Computed values

Within r²SCAN, AcIrZn (space group No. 194) is found to have a resistivity times mean free path along worst axis of 18.2 ×10⁻¹⁶ Ω m².
Within r2SCAN+rVV10, C4H16In2N2Sb2Se7 (space group C2/c) is found to have an electrons per atom (filled shells, C 2p) of 3.1, a band centre from the valence band top (filled shells, C 2p) of -6.07 eV, an electrons per atom (filled shells, Se 4p) of 4.6 and a band centre from the valence band top (filled shells, Se 4p) of -1.65 eV.
MoRh$_{4}$ (space group No. 87) was studied in r²SCAN, where its interband ε2 (0.5 eV) equals 204, its interband ε2 (0.75 eV) equals 124, its interband ε2 (1 eV) equals 96, its interband ε2 (1.25 eV) equals 74, its interband ε2 (1.5 eV) equals 63 and its interband ε2 (2 eV) equals 42.
Within r²SCAN, MAX-phase Ti$_{2}$GaN is found to have a mean Bader charge (Ti) of 1.45 e, a mean Bader charge (Ga) of -1.00 e and a mean Bader charge (N) of -1.90 e.
Within r2SCAN with HSE06 band edges, an O vacancy defect (Vac$_\text{O}$) in ZrGe$_{2}$O$_{6}$ (space group No. 15) (8f site at (0.13, 0.49, 0.95), most favorable growth conditions for the defect) is found to have a formation energy with Fermi level at valence band top (charge +2) of -5.54 eV, a formation energy with Fermi level at valence band top (charge 0) of 0.47 eV, a formation energy with Fermi level at valence band top (charge -1) of 5.40 eV and a formation energy with Fermi level at valence band top (charge -2) of 10.38 eV.
Experimentally, unstrained BeTe (F-43m) has a refractive index of 2.65 (at 589 nm). wurtzite BeTe (biaxially strained by +2.4% in the (0001) plane, cell otherwise fixed) was studied in HSE06+BSE, where its refractive index at 589 nm with excitons equals 2.957.
Within r2SCAN+rVV10, C16H28Mg3N2O24 (space group P-1) is found to have an energy above hull of 93 meV/atom, a cohesive energy of 4.76 eV/atom and a density of 1.84 g/cm³.
Within r²SCAN, Zr$_{3}$As$_{2}$P (space group No. 71) is found to have an interband ε2 (0.5 eV) of 37, an interband ε2 (0.75 eV) of 26, an interband ε2 (1 eV) of 29, an interband ε2 (1.25 eV) of 20, an interband ε2 (1.5 eV) of 12 and an interband ε2 (2 eV) of 11.